triclinic RuHf7Cr8F48 (space group P-1, triclinic) by r2SCAN+U => mass density 4.76 g/cc, energy above the lowest-energy combination of other phases 114 meV/atom, density of states at the Fermi level 0.24 per eV per atom
SrPbW2O8 (space group I-4) by r2SCAN+rVV10 => mass density 7.49 g/cc, energy above the lowest-energy combination of other phases 0 meV/atom, cohesive energy 6.24 eV/atom
triclinic NiHg2Cs2Br8 (space group P-1, triclinic) by r2SCAN+U+rVV10 => mass density 5.24 g/cc
HfON glass (36.6 at.% Hf, 43.7 at.% O and 19.7 at.% N) by r2SCAN+rVV10 (remark: a learned potential made the glass) => ρ 9.88 g/cc
monoclinic Li2Ni2S3O12 (space group C2/c, monoclinic) by r2SCAN+U => mass density 3.25 g/cc, energy above the lowest-energy combination of other phases 21 meV/atom
triclinic Cr5Ho13Sb6O42 (space group P-1, triclinic) by r2SCAN+U => mass density 7.91 g/cc, energy above the lowest-energy combination of other phases -3 meV/atom
tetragonal Pd3NiFe4 (space group I4/mmm, tetragonal) by r2SCAN => mass density 9.51 g/cc, energy above the lowest-energy combination of other phases 35 meV/atom, cohesive energy 4.54 eV/atom, density of states at the Fermi level 0.61 per eV per atom
trigonal Zn5Mg3Sr4P8 (space group P3m1, trigonal) by LAK => mass density 3.77 g/cc, energy above the lowest-energy combination of other phases 2 meV/atom
rhombohedral Ru2Ba6N6O (space group R-3, rhombohedral) by r2SCAN => mass density 5.772 g/cc, average nearest-neighbor distance 2.229 Å, a-axis length 8.073 Å, cell parameter along the c axis 17.22 Å, average distance between Ru and its 3 nearest neighbours 1.811 Å
BaSrC4 (space group Cm), 1 + 1 superlattice by HSE06 => mass density 3.548 g/cc, average nearest-neighbor distance 1.782 Å, a-axis length 7.887 Å, b-axis length 4.244 Å, cell parameter along the c axis 8.027 Å, β (conventional cell) 108.0 °
rhombohedral Bi2Ti3 (space group R-3m, rhombohedral) by r2SCAN => mass density 8.65 g/cc
BaSrP2F10 (space group Imm2) by r2SCAN => mass density 3.565 g/cc, average nearest-neighbor distance 1.923 Å, a-axis length 4.689 Å, b-axis length 12.63 Å, cell parameter along the c axis 7.500 Å, average nearest-neighbor distance at the 4-coordinate P site 1.708 Å
orthorhombic GaZn2Ba6 (space group Fmmm, orthorhombic) by optB86b-vdW => mass density 4.61 g/cc, energy above the lowest-energy combination of other phases -9 meV/atom, density of states at the Fermi level 0.92 per eV per atom
amorphous Al65Si35 oxide by r2SCAN+rVV10 (remark: a learned potential made the glass) => ρ 2.869 g/cc, elastic modulus 116.430 GPa, mean coordination of the cations 4.338, bond length averaged over all bonds 1.753 Å, ΔEf -3.091 eV/atom
monoclinic TaY4CsO9 (space group P21/m, monoclinic) by r2SCAN+rVV10 => mass density 6.16 g/cc, cohesive energy 7.02 eV/atom
Ba2Cu(PO4)2 (space group C2/m) by r2SCAN+U => mass density 4.21 g/cc, energy above the lowest-energy combination of other phases -15 meV/atom
silicon magnesium yttrium scandium oxide glass (Mg/(Si+Mg+Y+Sc) = 0.22, Y/(Si+Mg+Y+Sc) = 0.16, Sc/(Si+Mg+Y+Sc) = 0.11) by a learned potential => ρ 3.136 g/cc, number density 76.660 atoms/nm³, average cation CN 4.796
tetragonal GaIrAg2 (space group P4mm, tetragonal) by r2SCAN => mass density 12.68 g/cc, energy above the lowest-energy combination of other phases 18 meV/atom, cohesive energy 4.13 eV/atom, density of states at the Fermi level 0.31 per eV per atom
orthorhombic GaNiTb2 (space group Amm2, orthorhombic) by r2SCAN => mass density 8.44 g/cc, energy above the lowest-energy combination of other phases 57 meV/atom, density of states at the Fermi level 0.70 per eV per atom
rhombohedral RhV8 (space group R-3, rhombohedral) by r2SCAN => mass density 7.14 g/cc, energy above the lowest-energy combination of other phases 2 meV/atom, cohesive energy 4.95 eV/atom, density of states at the Fermi level 1.09 per eV per atom
AlHfON glass (24 at.% Al, 18.1 at.% Hf, 28.9 at.% O and 28.9 at.% N) by r2SCAN+rVV10 (remark: a learned potential made the glass) => ρ 6.62 g/cc
orthorhombic CuC5O2N2H3Br (space group Pmc21, orthorhombic) by r2SCAN+rVV10 => mass density 2.65 g/cc, energy above the lowest-energy combination of other phases 249 meV/atom, cohesive energy 5.00 eV/atom, density of states at the Fermi level 0.12 per eV per atom
NbW4 (space group I4/m) by r2SCAN => mass density 16.92 g/cc, energy above the lowest-energy combination of other phases 9 meV/atom, cohesive energy 7.71 eV/atom, density of states at the Fermi level 0.36 per eV per atom
hexagonal Ca5P3O12F (space group P63/m, hexagonal) by r2SCAN => mass density 3.21 g/cc, energy above the lowest-energy combination of other phases -40 meV/atom, cohesive energy 5.90 eV/atom [experiment: density = 3.2007 g/cm³ (fluorapatite, 298 K, X-ray diffraction)]